According to DFT (r2SCAN), rhombohedral Sc3MgCu4 in R-3m has a total magnetic moment of 0.00 μB per formula unit.